Calculated properties

Task: estimate the DFT (r2SCAN) result for ScAlN2 (space group P-4m2, No. 115) (at 4 GPa).
Answer: lowest zone-center optical phonon frequency (negative if imaginary) 279.9 cm⁻¹, average lattice thermal conductivity at room temperature 96.16 W/m·K, lattice thermal conductivity κ_⊥ (normal to c) at room temperature 112.8 W/m·K, lattice thermal conductivity parallel to c (300 K) 62.77 W/m·K and isotropic average of the lattice thermal conductivity tensor at room temperature in the absence of isotopic disorder 96.24 W/m·K

Task: estimate the PET-OMAD-S+D3(BJ) (machine-learned potential) result for CuF3 (space group R-3c, No. 167) (+2.4% biaxial strain in the (10-10) plane).
Answer: lowest zone-center optical phonon frequency (negative if imaginary) 104.2 cm⁻¹

Task: estimate the hybrid DFT (HSE06) result for RbCdTlCl6 (space group P312, No. 149).
Answer: lowest zone-center optical phonon frequency (negative if imaginary) 45.53 cm⁻¹

Task: estimate the DFT (r2SCAN) result for HfTa (space group Fd-3m, No. 227) (on the lattice of HfW).
Answer: lowest zone-center optical phonon frequency (negative if imaginary) 43.18 cm⁻¹

Task: estimate the HISS result for NiAs-type NbS (+2% uniaxial strain along [1-100]).
Answer: lowest zone-center optical phonon frequency (negative if imaginary) 156.7 cm⁻¹

Q: What does DFT (r2SCAN) give for HfZr2PbO8 (space group I-42m) (at 10 GPa)?
A: The lowest zone-center optical phonon frequency (negative if imaginary) is 65.72 cm⁻¹, the mean electronic dielectric constant ε_∞ is 5.369, the long-wavelength index of refraction (isotropic average) is 2.317 and the extraordinary minus ordinary refractive index is -0.128.

Task: estimate the DFT (PBEsol) result for HfAlSi (space group Fdd2, No. 43).
Answer: lowest zone-center optical phonon frequency (negative if imaginary) 93.55 cm⁻¹

Task: estimate the PET-MAD-S 1.6 (machine-learned potential) result for WPdPt (space group Cmcm, No. 63).
Answer: lowest zone-center optical phonon frequency (negative if imaginary) 76.37 cm⁻¹

Task: estimate the PET-MAD-S 1.6 (machine-learned potential) result for In4GaP3As2 (space group R3m, No. 160).
Answer: lowest zone-center optical phonon frequency (negative if imaginary) 34.31 cm⁻¹

Q: What does DFT (r2SCAN) give for Nb3Rh (space group Pm-3n) (+2% biaxial strain in the (111) plane)?
A: The lowest zone-center optical phonon frequency (negative if imaginary) is 102.9 cm⁻¹.

Q: What does hybrid DFT (HSE06) give for Be2Mg2SeTe3 (space group P-4m2, No. 115)?
A: The lowest zone-center optical phonon frequency (negative if imaginary) is 39.58 cm⁻¹.

Q: What does DFT (PBEsol) give for MgHg2Se3 (space group P63mc, No. 186)?
A: The lowest zone-center optical phonon frequency (negative if imaginary) is 15.75 cm⁻¹, the average lattice thermal conductivity at room temperature is 1.156 W/m·K, the lattice thermal conductivity κ_⊥ (normal to c) at room temperature is 1.356 W/m·K and the isotropic average of the lattice thermal conductivity tensor at room temperature in the absence of isotopic disorder is 1.168 W/m·K.